Calculated properties

rhombohedral RhPt in R-3m, rhombohedral by DFT (PBE) => unit-cell volume (hexagonal axes, 6 atoms) 88.98 Å³, volume per atom 14.83 Å³